According to GGA-PBEsol, BaK₂Mo₂O₈ (space group R3̄m) has a unit cell volume (hexagonal axes) of 658.9 Å³, a number of formula units Z of 3 and a volume per atom of 16.89 Å³. According to r²SCAN, CsO₃Sb (space group R3̄) has a unit cell volume (hexagonal axes, Z = 6) of 600.6 Å³ and a volume per atom of 20.02 Å³. According to r²SCAN+D3(BJ), C₂H₅F₆N₂Bi (space group P2₁/c) has a unit cell volume of 715.5 Å³, a number of atoms in the cell of 64 and a volume per atom of 11.18 Å³. At the GGA-PBE level, NbNiP₂ (space group Pnma) shows a unit cell volume of 221.4 Å³ and a number of formula units Z of 4. At the PBE+U level, Mn₂O₄Se (space group Fddd) shows a unit cell volume of 743.1 Å³ and a number of formula units Z of 8. According to GGA-PBEsol, Al₄As₃Ga₂N₃ (space group Cm) has a unit cell volume (Z = 2) of 382.8 Å³ and a volume per atom of 15.95 Å³. According to optB88-vdW, ZnSnP2 (space group P-4m2) has a unit cell volume (4 atoms) of 94.34 Å³ and a volume per atom of 23.59 Å³. According to r²SCAN+rVV10, Bi₃InMnSc (space group P2) has a unit cell volume (Z = 2) of 304.7 Å³. At the Tersoff (force field) level, silica (space group Ima2) shows a unit cell volume (24 atoms) of 450.3 Å³. According to GGA-PBE, AlLa₂PtSn₂ (space group Imm2) has a unit cell volume of 322.7 Å³ and a number of atoms in the cell of 12. According to r²SCAN, stannite Cu2HgGeS4 (space group I-42m) has a unit cell volume of 318.3 Å³ and a number of formula units Z of 2. At the r²SCAN level, Ni6Pt24TlPb (space group P4/mmm) shows a unit cell volume (Z = 1) of 482.2 Å³.